Calculated properties

PBE+U predicts that CsFeO2 (space group I-42d) has a magnetic moment of 0.00 μB per formula unit.

optB88-vdW gives PtTiCuAl (space group P42/mmc, #131) (remark: another spin order may be lower) a total spin moment of 0.68 μB/formula unit.

HSE06 hybrid DFT predicts that Sr2FeO3H (space group Immm, #71) (remark: another spin order may be lower) has a magnetic moment per formula unit of 5.00 μB.

HSE06 hybrid DFT gives Ag2Te3S (space group Cc, #9) a total magnetic moment per formula unit of 0.00 μB.

r2SCAN+rVV10 predicts that HgPb7 (space group Fm-3m, #225) has a total magnetic moment of 0.00 μB per formula unit.

r2SCAN meta-GGA predicts that NiCuGe (space group P63/mmc, #194) has a total spin moment per formula unit of 0.00 μB.

r2SCAN meta-GGA predicts that KMgAs (space group P4/nmm) has a net magnetisation per formula unit of 0.00 Bohr magnetons.

r2SCAN+rVV10 predicts that CsGdS2 (space group P63/mmc, #194) has a net magnetisation per formula unit of 0.00 Bohr magnetons.

optB88-vdW predicts that Ni2P2S3Se3 (space group R3) has a magnetic moment of 0.00 μB/formula unit.

r2SCAN meta-GGA gives Re3BC (space group Cmcm, #63) a total spin moment of 0.00 μB/formula unit.

r2SCAN meta-GGA predicts that CrRu2 (space group Cmcm, #63) has a magnetic moment of 0.00 μB/formula unit.

r2SCAN meta-GGA predicts that TmCuNiMnO6 (space group R3) (remark: 4f moments left out) has a magnetic moment per formula unit of 3.0 μB.

r2SCAN meta-GGA predicts that SrMg2(PO4)2 (space group P-3, #147) has a M_tot of 0.00 μB per formula unit.

r2SCAN meta-GGA gives GdCdZn (space group P63/mmc, #194) a net magnetic moment of 7.7 μB per formula unit.

r2SCAN meta-GGA gives MnFeCo2Pd6 (space group P21/m) (remark: another spin order may be lower) a total spin moment of 13.42 μB per formula unit.

r2SCAN meta-GGA predicts that double perovskite Sr2ScReO6 has a magnetic moment of 0.00 μB per formula unit.

HSE06 hybrid DFT gives Bi2PdO4 (space group P4/ncc, #130) a total spin moment of 0.00 μB/formula unit.

r2SCAN+U+rVV10 predicts that NiPNO5 (space group Pmn21, #31) has a total magnetic moment per formula unit of 0.00 μB.

r2SCAN meta-GGA predicts that LaYMgO4 (space group Pbcm, #57) has a net magnetic moment of 0.00 μB per formula unit.

DFT (PBEsol) gives Mo6CoIr (space group Pm-3) (remark: another spin order may be lower) a magnetic moment of 1.89 μB/formula unit.

DFT (PBEsol) predicts that RuFeCoGa (space group F-43m, #216) has a magnetic moment per formula unit of 4.26 μB.

DFT-LDA predicts that FeGa (space group Cmcm) (remark: not the ground state) has a net moment per formula unit of 1.81 μB.

r2SCAN meta-GGA gives CrIr3 (space group P63/mmc) a magnetic moment per formula unit of 0.99 μB.

r2SCANh gives NaLiCo2S4 (space group P-3m1) a net magnetisation per formula unit of 0.00 Bohr magnetons.

r2SCAN+rVV10 gives inverse perovskite Ba3PbO a net moment of 0.00 μB/formula unit.

optB88-vdW gives Mn2CuCoSe4 (space group P-42m, #111) (remark: doubtful; another spin order may be lower) a magnetic moment of 6.02 μB/formula unit.

r2SCAN+rVV10 predicts that Cu3AlP2 (space group R3m) has a magnetic moment of 0.00 μB/formula unit.

r2SCAN meta-GGA predicts that LaGeSbO6 (space group P312, #149) has a net magnetisation per formula unit of 0.00 Bohr magnetons.

r2SCAN meta-GGA predicts that Fe13Ge3 (space group Pm-3m) has a total spin moment of 33.37 μB per formula unit.

r2SCAN meta-GGA predicts that PdF2 (space group Cmmm) has a magnetic moment of 0.00 μB per formula unit.

DFT (PBEsol) gives Ba3SrTiCoO8 (space group Amm2, #38) (remark: another spin order may be lower) a total magnetic moment of 1.00 μB/formula unit.

r2SCAN meta-GGA gives full-Heusler Co2MnGe a total spin moment per formula unit of 5.02 μB.